Calculated properties

[r²SCAN] FeAl (P4/mmm, #123): total magnetic moment = 0.00 μB per formula unit
[GGA-PBEsol] HgCd2 (I4/mmm): total magnetic moment = 0.00 μB per formula unit
[r2SCAN+rVV10] RbCuUSe4 (P21/m, #11): total magnetic moment = 1.50 μB per formula unit
[r²SCAN] Ca2Rh2In (C2/c, #15): total magnetic moment = 0.00 μB per formula unit
[r²SCAN] Ta3Ru5B2 (P4/mbm, #127): total magnetic moment = 0.00 μB per formula unit
[GGA-PBEsol] LaAlFe2O6 (R32, #155) (remark: another spin order may be lower): total magnetic moment = 6.03 μB per formula unit
[r2SCAN+rVV10] AgNbBr6 (R-3, #148): total magnetic moment = 0.00 μB per formula unit
[r2SCAN+rVV10] KGe3AsS5 (P1, #1): total magnetic moment = 0.00 μB per formula unit
[r2SCAN+rVV10] NaPtGa2 (P-3m1): total magnetic moment = 0.00 μB per formula unit
[HSE] B8 FeO: total magnetic moment = 0.00 μB per formula unit
[r2SCAN+rVV10] LaEuMg4 (F-43m, #216): total magnetic moment = 0.00 μB per formula unit
[optB86b-vdW] AsTe2 (C2): total magnetic moment = 0.00 μB per formula unit
[vdW-DF-cx] KPbOF (F-43m): total magnetic moment = 0.00 μB per formula unit
[r²SCAN] Fe14AlPb (Cmmm, #65) (remark: another spin order may be lower): total magnetic moment = 37.08 μB per formula unit
[r2SCAN+rVV10] VSnPtSe6 (P3m1, #156) (remark: another spin order may be lower): total magnetic moment = 1.25 μB per formula unit
[vdW-DF-cx] orthorhombic perovskite NaMnF3 (remark: in its own antiferromagnetic order): total magnetic moment = 0.00 μB per formula unit